DFT results

At the DFT-PBEsol level, Al6ZnLi [Fm-3m] shows a unit-cell volume of 509.8 Å³ and a number of atoms in the cell of 32.
At the DFT-r2SCAN level, Ta2Ba4S9 [C2/c] shows a unit-cell volume (Z = 4) of 1687 Å³ and a volume per atom of 28.11 Å³.